Calculated properties

Within LDA, SnMg2Te3 (space group #164) is found to have a volume of the unit cell of 160.7 Å³ and a number of atoms in the cell of 6.

Within GGA-PBE, IrMn3Y2Si4 (space group #12) is found to have a volume of the unit cell of 637.2 Å³, a number of formula units Z of 4 and a volume per atom of 15.93 Å³.

Cs2S (space group Fm-3m) was studied in r²SCAN, where its volume of the unit cell (Z = 4) equals 545.0 Å³.

Within GGA-PBE, Ti5B2C4 (space group #166) is found to have a volume of the unit cell (hexagonal axes, 33 atoms) of 338.6 Å³.

Ga4P2AsSb (space group #160) was studied in MACE-MPA-0 (machine-learned potential), where its volume of the unit cell (hexagonal axes) equals 567.1 Å³ and its number of atoms in the cell equals 24.

MgPb5Se6 (space group #12) was studied in GFN1-xTB (tight binding), where its volume of the unit cell (24 atoms) equals 600.3 Å³.

SnCdO2 (space group P4mm) was studied in LDA, where its volume of the unit cell equals 63.47 Å³, its number of atoms in the cell equals 4 and its volume per atom equals 15.87 Å³.

Within GGA-PBE, fcc Ir (space group #225) is found to have a volume of the unit cell of 58.06 Å³ and a number of atoms in the cell of 4.

C14H13AgN2O10 (space group P-1) was studied in r²SCAN+rVV10, where its volume of the unit cell equals 756.8 Å³ and its number of atoms in the cell equals 80.

Tl3AgO2F4 (space group Pmc21) was studied in r²SCAN, where its volume of the unit cell (Z = 2) equals 315.8 Å³.

Within GGA-PBEsol, AlLa3O (space group #221) is found to have a volume of the unit cell (Z = 1) of 122.7 Å³ and a volume per atom of 24.53 Å³.

Within r²SCAN, Sc6Y2SbAs7 (space group #44) is found to have a volume of the unit cell of 712.7 Å³ and a number of atoms in the cell of 32.

Within r²SCAN, Hg3STe2 (space group #44) is found to have a volume of the unit cell of 385.1 Å³, a number of atoms in the cell of 12 and a volume per atom of 32.09 Å³.

VP2 (space group #12) was studied in r²SCAN, where its volume of the unit cell equals 163.4 Å³ and its number of formula units Z equals 4.

GaAgSe2 (space group #166) was studied in r²SCAN+D3(BJ), where its volume of the unit cell (hexagonal axes) equals 281.2 Å³ and its number of formula units Z equals 3.

Within GGA-PBEsol, AlW2C (space group #194) is found to have a volume of the unit cell (8 atoms) of 104.5 Å³.

Within GGA-PBEsol, LiO (space group #189) is found to have a volume of the unit cell (12 atoms) of 99.73 Å³.

Sn2HfZrO6 (space group P4/mmm) was studied in LDA, where its volume of the unit cell equals 136.0 Å³ and its number of atoms in the cell equals 10.

weberite-type GaNiNa2F7 was studied in PET-OMat-S+D3(BJ) (machine-learned potential) (remark: not the ground state), where its volume of the unit cell equals 552.4 Å³, its number of formula units Z equals 4 and its volume per atom equals 12.55 Å³.

Within BEEF-vdW, CoLa2Ge (space group #160) is found to have a volume of the unit cell (hexagonal axes, Z = 3) of 346.1 Å³.

LuCaNaH6 (space group #174) was studied in mBEEF, where its volume of the unit cell (9 atoms) equals 99.05 Å³ and its volume per atom equals 11.01 Å³.

Within r²SCAN, MnLiSe2 (space group #123) is found to have a volume of the unit cell (4 atoms) of 73.52 Å³.

Within r²SCAN+U+rVV10, VTiTlCl6 (space group #15) is found to have a volume of the unit cell (Z = 4) of 984.6 Å³ and a volume per atom of 27.35 Å³.

Within r²SCAN, CaAu4In2 (space group I4/mmm) is found to have a volume of the unit cell (14 atoms) of 290.6 Å³ and a volume per atom of 20.76 Å³.